DFT-PBEsol run on KTaB₂O₆ [Pmc2₁] finished: magnetic moment per atom = 0.00 μB/atom